Q: What does r²SCAN+rVV10 give for the TaCs3Sb8 (40-1) surface in C2, monoclinic?
A: The γ_surf is 0.22 J m-2.

Q: What does DFT (PBEsol) give for Ga5N3As2 in R3m, rhombohedral (+2% biaxial strain in the (10-10) plane, other dimensions held) (remark: without LO-TO splitting)?
A: The maximum zone-center phonon frequency (no LO-TO splitting) is 600 cm^-1.

Q: What does r2SCAN meta-GGA give for RhSi2 in Cmce?
A: The stiffness matrix element C11 is 291 GPa, the stiffness matrix element C12 is 139 GPa, the stiffness matrix element C13 is 139 GPa, the stiffness matrix element C22 is 280 GPa, the stiffness matrix element C23 is 145 GPa and the stiffness matrix element C33 is 278 GPa.

Q: What does r2SCAN meta-GGA give for L12 Al3Ta?
A: The shear modulus G is 72 GPa and the Young's modulus (Y) is 184 GPa.

Task: estimate the r2SCAN meta-GGA result for Rb2MgC2O6 in R-3m, rhombohedral.
Answer: mean Bader basin volume V_Bader of Rb 22.0 Å^3, mean Bader basin volume V_Bader of Mg 4.8 Å^3, mean Bader basin volume V_Bader of C 3.3 Å^3 and mean Bader basin volume V_Bader of O 14.8 Å^3

Task: estimate the HSE12s+SOC result for Pt3ZrSr2Sb4 in P-4m2, tetragonal (+2.4% biaxial strain in the (001) plane).
Answer: DOS near EF (about ±0.2 eV) 0.329 states/eV per atom

Task: estimate the r2SCAN meta-GGA result for Ti3O3N2 in Cmcm, orthorhombic (at 300 K).
Answer: third- to second-order force ratio F3/F2 in percent at classical thermal displacements 13, four-phonon percentage of the total scattering rate of heat-carrying phonons 8 and wave-like tunneling share of κL in percent 7

Task: estimate the r²SCAN+U result for LiMnCO7S in P2_1, monoclinic.
Answer: V/N 12.9 Å³/atom

Q: What does r2SCAN meta-GGA give for MnAl5 in P-62m?
A: The total magnetic moment per atom is 0.00 μB per atom.

Q: What does r2SCAN meta-GGA give for Al2Ca3Ge2 in Immm, orthorhombic?
A: The Drude plasma frequency is 2.6 eV, the RMS Fermi speed is 0.52 ×10⁶ m/s, the ω_log is 17 meV, the α²F(ω)/ω-weighted RMS phonon energy is 21 meV, the λ⟨(ħω)²⟩ is 120 meV² and the energy below which phonons contribute 50% of the EPC constant λ is 17 meV.

Task: estimate the HSE06 hybrid DFT result for Sn2BiAgSe4 in P2/m, monoclinic.
Answer: calculated fundamental gap including spin–orbit effects 0.00 eV

Q: What does r²SCAN+rVV10 give for Sn-119 Mossbauer data on Sn3TeSe8 in R-3m, rhombohedral?
A: The isomer shift at Sn nuclei (CaSnO3 or SnO2 standard) is 1.37 mm/s, the Mössbauer quadrupole splitting of tin is 0.03 mm/s and the zz component of the Sn electric-field-gradient tensor in its principal axis system is -0.29 ×10²¹ V/m².

Q: What does r²SCAN+rVV10 with HSE06 band edges give for Se_W in W3Te2Se4 in P-6m2, hexagonal (site 1a at 0 0 0)?
A: The (-/2-) double acceptor level above the valence band is 0.87 eV and the (-/2-) double acceptor level below the conduction band is 0.22 eV.

Q: What does r²SCAN+U+rVV10 and HSE06 give for VMn3Se4 in P-43m, cubic (remark: signs depend on the cell's orientation)?
A: The piezoelectric stress constant (e15) is -0.12 C/m², the piezoelectric stress constant (e22) is 0.04 C/m², the piezoelectric stress constant (e31) is -0.02 C/m² and the piezoelectric stress constant (e33) is -0.04 C/m².

Q: What does rigid-ion Morse (force field) give for Ba3MgO4 in Cmmm?
A: The V/N is 18.1 Å³/atom.

Task: estimate the r²SCAN+rVV10 with HSE06 band edges result for B_As in zincblende InAs in F-43m, cubic (in the growth that favours it most) (remark: further charges may be stable).
Answer: formation energy at the VBM for charge state 0 3.02 eV, formation energy at the VBM for charge state -1 3.13 eV and formation energy at the VBM for charge state -2 3.42 eV

Q: What does r²SCAN+rVV10 with HSE06 band edges give for S on F's site in C20H4F10O6 in P21/c (site 4e at 0.46 0.09 0.85, in the growth that favours it most)?
A: The formation energy at the VBM for charge state +1 is 0.74 eV, the formation energy at the VBM for charge state 0 is 0.76 eV and the formation energy at the VBM for charge state -1 is 3.34 eV.

Task: estimate the r²SCAN + spin-orbit coupling result for IrRh5Cr2 in Amm2, orthorhombic.
Answer: magnetocrystalline anisotropy constant 2.54 MJ/m³ and magnetocrystalline energy 0.86 meV per magnetic atom

Q: What does r²SCAN+rVV10 give for Sn3Ag2Te4 in C2/m, monoclinic?
A: The n(Ag 4d) per atom summed over filled states is 9.9, the occupied Ag 4d band center relative to the valence band maximum is -4.53 eV, the n(Sn 5s) per atom summed over filled states is 1.9, the occupied Sn 5s band center relative to the valence band maximum is -6.30 eV, the n(Sn 5p) per atom summed over filled states is 1.9 and the n(Te 5s) per atom summed over filled states is 1.8.

Task: estimate the r2SCAN meta-GGA result for Sr3YZn4 in P4/mmm.
Answer: plasma energy 3.76 eV, rms Fermi velocity ⟨v_F²⟩^(1/2) 4.74 ×10⁵ m/s, resistivity–mean free path product (ρλ) 18.1 ×10⁻¹⁶ Ω m², minimum plasma frequency 1.78 eV, Drude plasma energy (maximum over directions) 4.43 eV and ρλ along the most favorable axis 13.3 ×10⁻¹⁶ Ω m²

Q: What does r2SCAN meta-GGA give for half-Heusler SnGaLi in F-43m, cubic?
A: The total magnetic moment per atom is 0.00 μB per atom.

Task: estimate the r2SCAN meta-GGA result for RhNiFeTi in Pmmm, orthorhombic.
Answer: Ti atomic magnetic moment μ(Ti) -0.51 μB, Fe atomic magnetic moment μ(Fe) 2.83 μB, Ni atomic magnetic moment μ(Ni) 0.43 μB and Rh atomic magnetic moment μ(Rh) 0.31 μB

Q: What does r2SCAN meta-GGA give for TcHfSr2O6 in Fm-3m, cubic?
A: The avg. spin mag. moment per Tc (own + induced) is 2.89 μB.

Task: estimate the r²SCAN+rVV10 result for InMgSbTe in P4_2/m, tetragonal.
Answer: crystal density 4.54 g/cc, energy relative to competing phases 99 meV atom⁻¹ and E_coh 2.96 eV atom⁻¹

Task: estimate the DFT (PBEsol) result for Zr substituting for Er in RbErO2 in R-3m (1 in 7).
Answer: ΔE_sub -1.03 eV

Task: estimate the HSE06 hybrid DFT result for the ordered Rb0.8K0.2F (100) surface in I4/mmm, tetragonal (3.9 Å film).
Answer: surface EA 0.71 eV

Q: What does r²SCAN+rVV10 give for the (201) surface of Hf4O in P2/m?
A: The vacuum work function is 3.86 eV.

Task: estimate the r²SCAN+U result for orthorhombic perovskite CoYO3.
Answer: band gap pressure coefficient 5.9 meV/GPa, calculated slope of Eg versus the natural logarithm of volume -1.29 eV, calculated dE_g^dir/d ln V -0.80 eV and bulk modulus B 219 GPa

Q: What does r2SCAN meta-GGA give for AlPt6Pd in P4/mmm, tetragonal?
A: The plasma energy is 5.33 eV, the rms Fermi velocity ⟨v_F²⟩^(1/2) is 4.15 ×10⁵ m/s, the resistivity–mean free path product (ρλ) is 7.78 ×10⁻¹⁶ Ω m², the minimum plasma frequency is 5.05 eV, the Drude plasma energy (maximum over directions) is 5.47 eV and the ρλ along the most favorable axis is 7.57 ×10⁻¹⁶ Ω m².

Q: What does r2SCAN meta-GGA give for Bi3Au2Pd4 in C2/m, monoclinic?
A: The L* (CIELAB colour) is 82, the a* coordinate in CIELAB color space is 1, the CIE 1976 b* coordinate is 3 and the C* is 3.

Q: What does r²SCAN+U give for V4O5F7 in P1, triclinic?
A: The mean Bader basin volume V_Bader of V is 6.8 Å^3, the mean Bader basin volume V_Bader of O is 14.7 Å^3 and the mean Bader basin volume V_Bader of F is 13.7 Å^3.

Task: estimate the r2SCAN meta-GGA result for Y2FeCo3 in P63/mmc.
Answer: zz component of the Y electric-field-gradient tensor in its principal axis system 1.64 ×10²¹ V/m², ηQ(Y) 0.00, zz component of the Fe electric-field-gradient tensor in its principal axis system -3.67 ×10²¹ V/m², ηQ(Fe) 0.00, zz component of the Co electric-field-gradient tensor in its principal axis system 0.76 ×10²¹ V/m² and ηQ(Co) 0.96